Task: estimate the r²SCAN result for rhombohedral CaLa2Y4 (space group R-3m, No. 166).
Answer: maximum ρλ over the transport axes 525 ×10⁻¹⁶ Ω m²

Task: estimate the r²SCAN result for VPd6Sn (space group P4/mmm).
Answer: shear modulus G 69.7 GPa, Young's modulus (Y) 184 GPa, Poisson's ratio σ 0.32, crystallographic density Dx 11 g/cm3, bulk modulus 174 GPa and elastic anisotropy index Aᵁ 0.30

Q: What does HSE give for non-crystalline Se0.75Ge0.25 (remark: a learned potential made the glass)?
A: The computed energy gap excluding band tails is 2.252 eV.

Task: estimate the r2SCAN+rVV10 result for orthorhombic RbK2NaBr4 (space group Cmcm, No. 63).
Answer: n-type DOS effective mass 0.39 m_e, effective density of states in the conduction band at room temperature 6.2e+18 per cm³, CB1–CB2 separation 0.62 eV, hole effective mass mh* 7.7 m_e, density-of-states mass md* for holes 8.5 m_e and VB effective density of states at room temperature 6.3e+20 per cm³